Computed values

| formula | space group | system | functional | work function [eV] |
|---|---|---|---|---|
| Li2TeI6 | - | neutral lithium on the tellurium site in a sheet, periodic cell with 63 atoms | WC | 6.18 |
| Sc4Pd3Cu(104) surface | P4/mmm | - | r2SCAN meta-GGA | 3.56 |
| SnGe3(001) surface | P-4m2 | outermost layer Sn, subsurface Ge | r2SCAN meta-GGA | 4.34 |
| D019 Fe3Ge(10-10) surface | P6_3/mmc | - | r2SCAN meta-GGA | 4.65 |
| NbGe2 | P6222 | (22-43) surface | r2SCAN meta-GGA | 4.38 |
| LaCoSb2 | P4/nmm | (101) surface | r2SCAN meta-GGA | 4.28 |
| PdAu2Al6(100) surface | Immm | 4.2 Å slab | r²SCAN+SOC | 4.66 |
| Mg2PdZnGe2(111) surface | P-4m2 | - | r2SCAN meta-GGA | 4.35 |
| YCu2Si2(001) surface | I4/mmm | outermost layer Si, subsurface 2 Cu | r2SCAN meta-GGA | 4.78 |
| Sc2CuGa2(100) surface | P4/mbm | 12.9 Å slab | DFT-LDA | 3.29 |
| Heusler Co2NbGa(331) surface | - | - | r2SCAN meta-GGA | 4.48 |
| Au4InGa2(10-11) surface | R-3m | 7.3 Å slab | r2SCAN meta-GGA | 4.60 |
| Sr2Ca6Ir(111) surface | Fm-3m | 13.0 Å slab | r2SCAN meta-GGA | 2.74 |
| Pt2NiGe(001) surface | Fmmm | outermost layer Pt2Ni2, subsurface Ge | r2SCAN meta-GGA | 5.12 |
| Fe5Pt2PdNi2(110) surface | P4/mmm | 5.6 Å slab | GGA-PBEsol | 4.92 |
| Ti4Ru5Al(101) surface | P4/mmm | 8.9 Å slab | vdW-DF3-opt1 | 3.86 |
| Ba2Cr3As2O2(001) surface | I4/mmm | outermost layer a half layer of Ba, subsurface As | r2SCAN meta-GGA | 1.57 |
| RuSbS | P21/c | (100) surface, ending in S over Ru | r2SCAN meta-GGA | 4.92 |
| CaPd6Ag | P4/mmm | (101) surface | r²SCAN+rVV10 | 4.32 |
| V5MoMn4(101) surface | P4/mmm | 8.5 Å slab | r2SCAN meta-GGA | 4.00 |
| ScFe2Ir4Zn | P4/mmm | (111) surface | r2SCAN meta-GGA | 4.33 |
| B2 TaW(111) surface | - | outermost layer a half layer of W, subsurface Ta | r2SCAN meta-GGA | 4.08 |
| Mg3TiRh4 | R-3m | (10-10) surface, 6.3 Å film | DFT-LDA | 3.94 |
| Ba2As(001) surface | I4/mmm | outermost layer Ba, subsurface As | r²SCAN+rVV10 | 1.73 |